Simulation summary

Pt2Mo-type VNi2 (Immm)
functional: PET-OMAD-S (machine-learned potential)
volume of the conventional unit cell (Z = 2): 65.87 Å³

Pr2ZrS5 (No. 62)
functional: DFT (r2SCAN)
volume of the unit cell (Z = 4): 702.1 Å³

MgCdSn8Se10 (No. 156)
functional: MACE-MPA-0 (machine-learned potential)
unit cell volume: 656.4 Å³
number of formula units Z: 1

YRu2Si2 (I4/mmm)
functional: PET-MAD-S 1.6 (machine-learned potential)
conventional cell volume (Z = 2): 164.2 Å³
volume per atom: 16.42 Å³